Simulation summary

Calculations on MnVF4 (space group Cmmm) with r2SCAN+U yield a c$_{v}$ at 298 K of 0.706 J/(g K).
Calculations on ordered MgSe$_{0.75}$S$_{0.25}$ (space group Pm-3m) with DFT-r2SCAN yield a c$_{v}$ at 298 K of 0.509 J/(g K).
Calculations on Hf$_{2}$ON$_{2}$ (space group I4/mmm) with DFT-r2SCAN yield a c$_{v}$ at 298 K of 0.233 J/(g K).
Calculations on Ca$_{3}$AsP (space group P2$_{1}$/c) with r2SCAN+rVV10 yield a c$_{v}$ at 298 K of 0.517 J/(g K).
Calculations on AgAlTeS (space group Cc) with r2SCAN+rVV10 yield a c$_{v}$ at 298 K of 0.309 J/(g K).
Calculations on CdAlAsSe (space group R3m) with r2SCAN+rVV10 yield a c$_{v}$ at 298 K of 0.314 J/(g K).
Calculations on LaCuTe$_{2}$ (space group P2$_{1}$/c) with r2SCAN+rVV10 yield a c$_{v}$ at 298 K of 0.213 J/(g K).
With DFT-r2SCAN, we obtain for CaAl$_{12}$Si$_{4}$O$_{27}$ (space group P-3) a c$_{v}$ at 298 K of 0.751 J/(g K).
Calculations on Na$_{3}$Al(HPO$_{4}$)(PO$_{4}$)(OH) (space group C2/m) with DFT-r2SCAN yield a c$_{v}$ at 298 K of 0.879 J/(g K).
Calculations on Zn4SeS3 (space group P-43m) with DFT-r2SCAN yield a c$_{v}$ at 298 K of 0.418 J/(g K).